DFT results

LaSr [#164], on the lattice of CaLa by r2SCAN meta-GGA -> ρλ along the c-axis 30.38 10⁻¹⁶ Ω m²
In2Si2Y [#139], on the lattice of Mg2YSi2 by DFT (PBEsol) -> ρλ along the c-axis 5.659 10⁻¹⁶ Ω m²
AgPtSc2 [#123] by DFT (PBEsol) -> ρλ along the c-axis 8.696 10⁻¹⁶ Ω m²
GeSiC [P3m1] by DFT (PBEsol) -> ρλ along the c-axis 20.17 10⁻¹⁶ Ω m²